EV93 gives Cs2MgI4 in I4/mmm a mean high-frequency relative permittivity of 3.204, a n_avg (long-wavelength limit, mean over directions) of 1.790 and a ne − no of -0.032.